First-principles data

| formula | symmetry | theory | result |
|---|---|---|---|
| rhombohedral InGaZnO4 | R3m, #160 | r2SCAN+D3(BJ) | unit cell volume (hexagonal axes, 21 atoms) 242.6 Å³; volume per atom 11.55 Å³ |
| monoclinic CaNb4O8 | Cm, #8 | DFT (r2SCAN) | unit-cell volume 960.2 Å³; number of formula units Z 6 |
| tetragonal BaCa7W8O32 | P-4, #81 | r2SCANh | unit cell volume 642.7 Å³; number of formula units Z 1 |
| monoclinic SrTiO3 | P21/m, #11 | PET-MAD-S 1.6 (machine-learned potential) | cell volume V 164.2 Å³; number of formula units Z 2 |
| monoclinic TaAsO5 | C2/c, #15 | DFT-PBE | unit cell volume (28 atoms) 396.6 Å³ |
| NbI2Br3 | Pmmn | HSE06+D3 | cell volume (Z = 2) 458.6 Å³; volume per atom 38.22 Å³ |
| monoclinic MgPt2Si2 | C2/m, #12 | DFT (r2SCAN) | cell volume V 164.8 Å³; number of atoms in the cell 10; volume per atom 16.48 Å³ |
| tetragonal ZnAl2SiN4 | I-42m, #121 | r2SCAN+SOC | unit cell volume (16 atoms) 165.1 Å³ |
| Ta2TiC3 | I4/mmm | DFT-PBEsol | unit cell volume (12 atoms) 127.9 Å³; volume per atom 10.66 Å³ |
| NpOI | P4/nmm | rev-vdW-DF2 | unit cell volume (6 atoms) 143.3 Å³ |
| rhombohedral Mg2InB3 | R-3m, #166 | DFT (r2SCAN) | unit cell volume (hexagonal axes, 36 atoms) 466.9 Å³ |
| tetragonal MnFeSn4 | P4/m, #83 | DFT (r2SCAN) | unit cell volume (12 atoms) 243.1 Å³; volume per atom 20.26 Å³ |
| trigonal Li2ZrI6 | P-31m, #162 | r2SCAN+rVV10 | cell volume 306.2 Å³; number of formula units Z 1 |
| cristobalite-type BAsO4 | - | optB86b-vdW | cell volume (Z = 2) 137.4 Å³ |
| rhombohedral LuTl2InCl6 | R3, #146 | DFT-PBEsol | cell volume V (hexagonal axes, 30 atoms) 961.3 Å³ |
| hexagonal CoNiP | - | DFT-PBE | cell volume V (Z = 3) 97.47 Å³; volume per atom 10.83 Å³ |
| tetragonal Cs2Co4Zn2O7 | P42/mnm, #136 | PBE+U | unit-cell volume 434.7 Å³; number of formula units Z 2 |
| FrK2NbO4 | I-42m | DFT-PBEsol | unit cell volume 344.3 Å³; number of formula units Z 2 |
| La2Rh3In | R-3m | DFT (r2SCAN) | unit cell volume (hexagonal axes) 369.0 Å³; number of atoms in the cell 18 |
| trigonal U2H2BrCl3 | P3m1, #156 | r2SCAN+rVV10 | unit cell volume (8 atoms) 176.2 Å³; volume per atom 22.02 Å³ |
| cubic AlSb | F-43m, #216 | DFT (r2SCAN) | unit cell volume 236.4 Å³; number of formula units Z 4; volume per atom 29.55 Å³ |
| MgLaPtAu | R3m | vdW-DF-cx | unit cell volume (hexagonal axes, 12 atoms) 263.9 Å³ |
| orthorhombic Nb2B3 | Imm2, #44 | DFT-PBEsol | unit-cell volume 105.4 Å³; number of formula units Z 2; volume per atom 10.54 Å³ |
| rhombohedral YNi3 | R-3m, #166 | DFT-PBEsol | cell volume V (hexagonal axes, Z = 9) 497.1 Å³ |
| KYSe2 | R-3m | PET-OMat-S (machine-learned potential) | cell volume V (hexagonal axes, Z = 3) 354.7 Å³ |
| Li2SiF6 | P321 | SevenNet-l3i5+D3(BJ) (machine-learned potential) | unit cell volume (Z = 3) 267.9 Å³; volume per atom 9.921 Å³ |
| NaPSeTe | P3m1 | PBE+D3 | cell volume 126.9 Å³; number of formula units Z 1 |
| triclinic Hg3Cd8ReTe12 | P1, #1 | r2SCAN+rVV10 | conventional cell volume (24 atoms) 825.4 Å³ |
| orthorhombic Sr3Nb2As4 | Pmn21, #31 | DFT (r2SCAN) | cell volume 480.8 Å³; number of formula units Z 2 |
| rhombohedral Cd8S6SeTe | R3m, #160 | hybrid DFT (HSE06) | volume of the unit cell (hexagonal axes) 1297 Å³; number of formula units Z 3 |
| tetragonal HfGaAl2 | P4/mmm, #123 | DFT (r2SCAN) | conventional cell volume 66.60 Å³; number of atoms in the cell 4; volume per atom 16.65 Å³ |
| tetragonal LaAgOS | P4/nmm, #129 | AM05 | volume of the conventional unit cell 145.9 Å³; number of atoms in the cell 8 |